Calculated properties

Compound & Symmetry & Theory & Energy above hull [meV/atom] & Cohesive energy [eV/atom] & States at Fermi level [per eV per atom] & Unenhanced Sommerfeld coefficient [mJ/(mol K²)] & Density [g/cm³] \\
\hline
Ca$_5$MgZn$_2$ & I4/mcm, #140 & r2SCAN & 5 & 2.03 & 0.88 & 16.64 & 2.34 \\